Compound, Space group, Case, Functional, Remark, Result
Al3SmPb2O8, Pn-3m, Sm-on-Pb antisite, DD-RSH-CAM, "further charges may be stable; The perfect crystal gains by a distortion that a defect or a carrier set off in another calculation, so it is probably unstable at 0 K, and these numbers are for the undistorted form; 4f levels left out", transition level above valence band (+1/0) 4.68 eV; transition level below conduction band (+1/0) 0.58 eV; transition level above valence band (0/-1) 4.79 eV; transition level below conduction band (0/-1) 0.46 eV
Yb deposited on F-terminated diamond(001), -, -, r²SCAN with HSE06 band edges, this method failed its lab check, electron barrier 0.32 eV; hole barrier 4.97 eV
3C-carborundum, -, +0.5% biaxial strain in the (111) plane, CAM-B3LYP, -, lowest optical phonon at the zone centre (negative if imaginary) 808.4 cm⁻¹
ZnCa2O2I2, C2/m, -, hybrid DFT (HSE06), -, theoretical smallest direct gap 4.314 eV
TaPt3, Pmmn, at 600 K, DFT (r2SCAN), "metallic, and in good metals electrons carry most of the heat; by r2SCAN, their part is 22 W/(m K) at 300 K; the lattice part leaves out scattering by electrons, so may be too high", lattice thermal conductivity (a) 3.0 W/(m K); lattice thermal conductivity (b) 3.2 W/(m K); lattice thermal conductivity (c) 2.6 W/(m K)
Al4N2AsSb, P3m1, -, MACE-MPA-0 (machine-learned potential), -, elastic constant C11 68.27 GPa; elastic constant C12 9.04 GPa; elastic constant C13 0.93 GPa; elastic constant C33 41.28 GPa; elastic constant C44 -35.35 GPa
DyTb2Tl3Se6, C2/m, -, r²SCAN+rVV10, -, formation energy -1.61 eV per atom
InNi3Y2Ge4, P-4m2, -, HSE12, -, volume 17.0 Å³ per atom
InGaO3(0001) [P6_3/mmc] grown on Si2N2O(100) [Cmc2_1], -, -, r²SCAN+rVV10 with HSE06 band edges, -, valence offset (film less substrate) -1.38 eV; conduction offset (film less substrate) -4.73 eV
Co2TiSc2, Immm, -, DFT (r2SCAN), -, magnetic moment 0.00 μB per atom
AlCu5Ni6, Immm, +1% uniaxial strain along [010], DFT (r2SCAN), -, lattice constant a 3.575 Å; lattice constant b 6.934 Å; lattice constant c 10.68 Å; density 8.743 g/cm³; mean distance to the nearest neighbour 2.474 Å; shortest distance from Ni to its first shell of neighbours 2.466 Å
SnGa2MgAs4, I-42m, "Sn-site Cr, in the growth that favours it most", r²SCAN+rVV10 with HSE06 band edges, further charges may be stable, formation energy with Fermi level in mid gap 1.64 eV
LaLiNa2Br6, R3, -, r²SCAN+rVV10, -, hole mass (in the ab plane) 6.9 m_e; hole mass (along c) 3.6 m_e
MoVFeO7, P-1, -, r²SCAN+U, -, free path beyond which half of the heat is carried at 300 K by the Boltzmann equation in r2SCAN+U 1.8 nm; share of the heat-carrying phonons' scattering that is by four-phonon collisions at 300 K by the Boltzmann equation in r2SCAN+U 36.1 %
SnTiY2O7, Imma, CB electrons, r²SCAN + spin-orbit coupling, -, highest power factor over relaxation time (300 K) 4.9 ×10¹⁰ W/(m K² s); highest power factor over relaxation time (600 K) 12 ×10¹⁰ W/(m K² s); highest power factor over relaxation time (900 K) 16 ×10¹⁰ W/(m K² s)
Li7NbO6, R3, "O vacancy, site 9b at 0.05 0.68 0.1, in the growth that favours it most", r²SCAN with HSE06 band edges, "The perfect crystal gains by a distortion that a defect or a carrier set off in another calculation, so it is probably unstable at 0 K, and these numbers are for the undistorted form", formation energy with Fermi level at valence band top (charge +2) -5.25 eV; formation energy with Fermi level at valence band top (charge +1) -2.00 eV; formation energy with Fermi level at valence band top (charge 0) 2.09 eV; formation energy with Fermi level at valence band top (charge -1) 6.80 eV
Ti4Sr3BaO12, P4/mmm, -, hybrid DFT (HSE06), -, electronic permittivity 5.15; refractive index 2.27; birefringence 0.001; reflectance below the gap 0.151; electronic polarisability 33.6 Å³ per formula unit
Al5GaInN7, R3m, -, DFT-PBEsol, -, formation energy -1.06 eV per atom
Rb3Co2Cl8, R-3m, -, hybrid DFT (HSE06), -, sizes of the largest moments within atomic spheres (Co) 2.77 μB; sizes of the largest moments within atomic spheres (Cl) 0.11 μB
Rh5TaSc2B2, P4/mbm, -, DFT (r2SCAN), -, mean Bader charge (Sc) 1.68 e; mean Bader charge (Ta) 1.37 e; mean Bader charge (Rh) -0.87 e; mean Bader charge (B) -0.20 e
GaNi2Zr2Sb, I-42d, p-type transport, r²SCAN + spin-orbit coupling, "The undoped crystal's own electrons and holes change the coefficient by 10 μV/K or more up to 10¹⁸ per cm³ at 600 K and up to 10²⁰ at 900 K, and the second set's often at heavier doping and lower temperature too. Those values, of which some even have their sign reversed, hang on the gap, and on giving electrons and holes the same relaxation time. HSE06 gives these bands a gap of 0.71 eV", Seebeck coefficient at 300 K (doping 1e+18 per cm³) 689 μV/K; Seebeck coefficient at 300 K (doping 1e+19 per cm³) 491 μV/K; Seebeck coefficient at 300 K (doping 1e+20 per cm³) 295 μV/K; Seebeck coefficient at 300 K (doping 1e+21 per cm³) 119 μV/K
SrCu3, R-3m, -, DFT (r2SCAN), -, volume 19.8 Å³ per atom
K3Co2Cl2F5, Imm2, -, r²SCAN+U, -, volume 16.8 Å³ per atom
Sn3C, P-3m1, -, DFT (r2SCAN), -, theoretical band gap 0.00 eV
Al4Ga3MgSr2, P-4m2, -, DFT (r2SCAN), -, mean Bader basin volume (Sr) 19.7 Å³; mean Bader basin volume (Mg) 7.5 Å³; mean Bader basin volume (Ga) 30.8 Å³; mean Bader basin volume (Al) 20.0 Å³
SnK2SbH, P2_1/m, -, r²SCAN+rVV10, -, energy above hull 0.0 meV/atom; cohesive energy 2.51 eV/atom; density 3.40 g/cm³; formation energy with spin-orbit coupling -0.422 eV/atom
SnP2Se6, R3, -, r²SCAN+rVV10, -, highest phonon frequency 467 cm-1; mean phonon frequency 186 cm-1; Debye temperature of the mean phonon frequency 357 K; widest phonon gap 114 cm-1; zero point energy 34.6 meV/atom; isochoric specific heat at 298 K 0.313 J/(g K)
Cu4YCa, Imm2, -, DFT (r2SCAN), -, resistivity times mean free path along worst axis 16.9 ×10⁻¹⁶ Ω m²
RuSbO4, I4_1md, -, r²SCAN and HSE06, -, electronic permittivity 5.93; ionic permittivity 5.42; refractive index 2.44; birefringence 0.165; reflectance below the gap 0.175; electronic polarisability 10.0 Å³ per formula unit
BiInSe2, R3m, -, PET-OMAD-S (machine-learned potential), -, bulk modulus 37 GPa
Cd2Au5Ag, I4/mmm, -, HISS, -, density of states within about 0.2 eV of the Fermi level 0.220 states/eV per atom
SnIn2Lu, P4/mmm, -, DFT (r2SCAN), -, reflectance (450 nm) 71 %; reflectance (550 nm) 71 %; reflectance (633 nm) 70 %; reflectance (650 nm) 70 %